First-principles data

We ran r2SCAN meta-GGA on ZnPtSc2 in Fm-3m, no. 225 and found that its formation energy relative to the convex hull is 0.0 meV atom⁻¹, its cohesive energy is 4.69 eV per atom, its total DOS at the Fermi energy is 0.50 per eV per atom, its bare electronic specific heat coefficient γ is 4.72 mJ/(mol K²), its ρ is 8.11 g/cm3 and its formation enthalpy with spin-orbit coupling is -0.887 eV per atom. When Au6La2Ge3 in P-62m, no. 189 is calculated with r2SCAN meta-GGA, the formation energy relative to the convex hull is 18 meV atom⁻¹, the cohesive energy is 4.22 eV per atom, the total DOS at the Fermi energy is 0.43 per eV per atom, the bare electronic specific heat coefficient γ is 11.0 mJ/(mol K²), the ρ is 11.8 g/cm3 and the formation enthalpy with spin-orbit coupling is -0.592 eV per atom. We ran r2SCAN meta-GGA on Sn2Ni3Sr in P63/mmc, no. 194 and found that its formation energy relative to the convex hull is 47 meV atom⁻¹, its cohesive energy is 4.02 eV per atom, its total DOS at the Fermi energy is 0.48 per eV per atom, its bare electronic specific heat coefficient γ is 6.78 mJ/(mol K²), its ρ is 7.11 g/cm3 and its formation enthalpy with spin-orbit coupling is -0.308 eV per atom. When Al6Mn6La in Imm2, no. 44 is calculated with r2SCAN meta-GGA, the formation energy relative to the convex hull is 53 meV atom⁻¹, the cohesive energy is 3.73 eV per atom, the total DOS at the Fermi energy is 0.53 per eV per atom, the bare electronic specific heat coefficient γ is 16.2 mJ/(mol K²) and the ρ is 4.93 g/cm3. When PtAsTe in P213, no. 198 is calculated with r2SCAN meta-GGA, the formation energy relative to the convex hull is 136 meV atom⁻¹, the cohesive energy is 3.98 eV per atom, the total DOS at the Fermi energy is 0.50 per eV per atom, the bare electronic specific heat coefficient γ is 3.54 mJ/(mol K²), the ρ is 10.25 g/cm3 and the formation enthalpy with spin-orbit coupling is -0.349 eV per atom. We ran r2SCAN meta-GGA on AuAg5 in Cmmm, no. 65 and found that its formation energy relative to the convex hull is 3 meV atom⁻¹, its cohesive energy is 3.00 eV per atom, its total DOS at the Fermi energy is 0.24 per eV per atom, its bare electronic specific heat coefficient γ is 3.42 mJ/(mol K²), its ρ is 11.77 g/cm3 and its formation enthalpy with spin-orbit coupling is -0.037 eV per atom. We ran r²SCAN+rVV10 on InAuSb in P3m1, no. 156 and found that its formation energy relative to the convex hull is 104 meV atom⁻¹, its cohesive energy is 3.16 eV per atom, its total DOS at the Fermi energy is 0.50 per eV per atom, its bare electronic specific heat coefficient γ is 3.54 mJ/(mol K²), its ρ is 9.90 g/cm3 and its formation enthalpy with spin-orbit coupling is -0.085 eV per atom. We ran r2SCAN meta-GGA on Eu5Si3O12F in P-1, no. 2 and found that its formation energy relative to the convex hull is 0.0 meV atom⁻¹, its cohesive energy is 6.26 eV per atom, its total DOS at the Fermi energy is 1.17 per eV per atom, its bare electronic specific heat coefficient γ is 58.0 mJ/(mol K²) and its ρ is 6.24 g/cm3. We ran r2SCAN meta-GGA on Mg23Ce6As in Fm-3m, no. 225 and found that its formation energy relative to the convex hull is 0.0 meV atom⁻¹, its cohesive energy is 2.40 eV per atom, its total DOS at the Fermi energy is 0.65 per eV per atom, its bare electronic specific heat coefficient γ is 45.9 mJ/(mol K²) and its ρ is 3.17 g/cm3. We ran r2SCAN meta-GGA on Cu3Se2Cl2 in P2/m, no. 10 and found that its formation energy relative to the convex hull is 29 meV atom⁻¹, its cohesive energy is 3.17 eV per atom, its total DOS at the Fermi energy is 0.38 per eV per atom, its bare electronic specific heat coefficient γ is 6.37 mJ/(mol K²) and its ρ is 4.97 g/cm3. We ran r2SCAN meta-GGA on Ni2PtZn in I-4m2 and found that its formation energy relative to the convex hull is 55 meV atom⁻¹, its cohesive energy is 4.38 eV per atom, its total DOS at the Fermi energy is 0.67 per eV per atom, its bare electronic specific heat coefficient γ is 6.28 mJ/(mol K²), its ρ is 12.62 g/cm3 and its formation enthalpy with spin-orbit coupling is -0.253 eV per atom. When LaY3Ag2 in P4/mmm is calculated with r2SCAN meta-GGA, the formation energy relative to the convex hull is 32 meV atom⁻¹, the cohesive energy is 3.86 eV per atom, the total DOS at the Fermi energy is 1.08 per eV per atom, the bare electronic specific heat coefficient γ is 15.24 mJ/(mol K²) and the ρ is 6.20 g/cm3.